formula  space group  system  functional  result
Li3BiO4  I-43m  -  G0W0+BSE  binding energy of the lowest direct exciton 0.756 eV; reflectance at 589 nm 13.04 %; refractive index at 589 nm 2.130
Sn2Te5  C2/m  -  DFT (PBEsol)  formation energy -0.09 eV per atom
anti-K2NiF4-type K4OBr2  -  n-type conduction  HSE06 + SOC  Seebeck coefficient at 600 K (doping 1e+18 per cm³) -472 μV/K; Seebeck coefficient at 600 K (doping 1e+19 per cm³) -277 μV/K; Seebeck coefficient at 600 K (doping 1e+20 per cm³) -110 μV/K
ZrTe2  R-3m  -  r2SCAN+rVV10  exfoliation energy 17.8 meV/Å²; exfoliation energy 82 meV/atom; exfoliation energy from a better stacking 21.3 meV/Å²; layer states at Fermi level 0.21 per eV per atom; layer band overlap 0.17 eV
monoclinic Li4TiSnO6  C2, #5  -  DFT (r2SCAN)  energy above hull 31 meV/atom; cohesive energy 5.04 eV/atom; density 4.27 g/cm³; formation energy with spin-orbit coupling -2.433 eV/atom
tetragonal SrCaGe2N4  I-4, #82  -  DFT (r2SCAN)  energy above hull 27 meV/atom; cohesive energy 4.59 eV/atom; density 4.97 g/cm³
monoclinic CaSeO4·2H2O  C2/c, #15  -  r2SCAN+rVV10 shifted to the HSE06 gap  onset of direct absorption at 1 per μm 6.50 eV; calculated onset above band gap 0.08 eV; onset of direct absorption at 10 per μm 7.37 eV; direct absorption at 589 nm 0.00 per μm; efficiency of an ideal solar cell 0.5 μm thick by direct absorption 0.0 %
monoclinic Y2NICl2  C2/m, #12  -  hybrid DFT (HSE06)  calculated least direct gap 2.89 eV; calculated band gap with spin-orbit coupling 2.74 eV; calculated least direct gap with spin-orbit coupling 2.77 eV
cubic VFe2Zn  Fm-3m, #225  -  DFT (r2SCAN)  interband ε2 (3 eV) 16; interband ε2 (5 eV) 7.6
tetragonal NbPt2Zn  P4/mmm, #123  -  DFT (r2SCAN)  wavelength (dip in reflectance) 400 nm; reflectance (dip in reflectance) 48 %
MgZn2Sb2  P-3m1  -  HSE06, intrinsic part, bands filled at 300 K  spin Hall conductivity in HSE06 106 ħ/e S/cm; spin Hall conductivity in HSE06 with the spin along its own flow 48 ħ/e S/cm
NaCa2SbO  P4/mmm  -  DFT (r2SCAN)  field gradient Vzz (Na) -2.18 ×10²¹ V/m²; field gradient's asymmetry (Na) 0.00; quadrupole coupling size (Na) 5.49 MHz; highest NQR line (Na) 2.75 MHz; field gradient Vzz (Ca) -5.12 ×10²¹ V/m²; field gradient's asymmetry (Ca) 0.05
CsAgTiO3  C2/c  -  DFT (r2SCAN)  field gradient Vzz (Cs) -13.2 ×10²¹ V/m²; field gradient's asymmetry (Cs) 0.07; quadrupole coupling size (Cs) 1.09 MHz; highest NQR line (Cs) 0.234 MHz; field gradient Vzz (Ag) -20.8 ×10²¹ V/m²; field gradient's asymmetry (Ag) 0.32
hexagonal Zr4HfSiN2  P-6m2, #187  biaxially strained by -1.2% in the (0001) plane  DFT (r2SCAN)  strain normal to the (0001) plane 0.795 %
Li2HgCl4  P-42m  -  r2SCAN+rVV10  distance to the next valence band 0.00 eV
tetragonal terbium orthophosphate  -  Zr_{Tb}  r2SCAN with HSE06 band edges  unpaired electrons outside 4f shells (charge +1) 0.00; unpaired electrons outside 4f shells (charge 0) 1; unpaired electrons outside 4f shells (charge -1) 2
trigonal MgZnSeS  P3m1, #156  -  DFT (r2SCAN)  quadrupole coupling size (S) 8.79 MHz; highest NQR line (S) 4.40 MHz
MgSnO3  Pnma  -  DFT (r2SCAN)  mean Bader basin volume (Mg) 5.1 Å³; mean Bader basin volume (Sn) 9.7 Å³; mean Bader basin volume (O) 13.4 Å³
K3VO4  I-42m  -  r2SCAN+rVV10  magnetic moment 0.00 μB per atom
orthorhombic BaMnF5  P212121, #19  -  r2SCAN+U  calculated least direct gap 1.92 eV; calculated band gap with spin-orbit coupling 1.92 eV
tetragonal La5ZnSe4  I4/mmm, #139  -  r2SCAN+rVV10  mean Bader basin volume (La) 24.2 Å³; mean Bader basin volume (Zn) 32.4 Å³; mean Bader basin volume (Se) 32.9 Å³
hexagonal Y2Si  P-62m, #189  -  DFT (r2SCAN)  log moment slope with log volume 0.16; hydrostatic bulk modulus 69.9 GPa
tetragonal SrCu4P2  P42/mnm, #136  -  DFT (r2SCAN)  nearest neighbours (Cu–P) 2.42 Å; nearest neighbours (Sr–P) 2.93 Å
orthorhombic BPSe4  I222, #23  -  r2SCAN+rVV10  energy above hull 65 meV/atom; cohesive energy 3.54 eV/atom; density 3.95 g/cm³
orthorhombic LaCo8P5  Pmmn, #59  -  DFT (r2SCAN)  states at the Fermi level 0.41 per eV per atom
V2CoIr9  P4/mmm  -  DFT (r2SCAN)  bulk modulus 333 GPa
Ni3Cu  Pmmm  -  DFT (r2SCAN)  permittivity at 633 nm (ε1) -13; permittivity at 633 nm (ε2) 17
monoclinic Mg2PdAu8  C2/m, #12  -  mBEEF  calculated band gap 0.00 eV
Al(SO4)F  C2/c  -  DFT (r2SCAN)  electronic permittivity 2.40; ionic permittivity 3.13; refractive index 1.55; birefringence 0.042; reflectance below the gap 0.046; electronic polarisability 5.81 Å³ per formula unit
monoclinic Ge2Sn3C3  Pm, #6  +1.5% uniaxial deformation along [100]  rVV10  density of states within about 0.2 eV of the Fermi level 0.069 states/eV per atom
tetragonal SrRu2As2  I4/mmm, #139  -  DFT (PBEsol)  bulk modulus 81 GPa
triclinic CoMn2V3(PO4)6  P1, #1  -  r2SCAN+U  elastic constant (C11) 194 GPa; elastic constant (C12) 102 GPa; elastic constant (C13) 97.9 GPa; elastic constant (C22) 203 GPa; elastic constant (C23) 96.3 GPa; elastic constant (C33) 213 GPa